Simulation summary

Within r2SCAN+rVV10, cubic Cs₂LiEuBr₆ (Fm-3m) is found to have a mean electron mass of 12.00 m_e.